Simulation summary

[rVV10] Hf4GaSn (P4/mcc), 1 + 1 superlattice (remark: doubtful): n at 193 nm = 1.919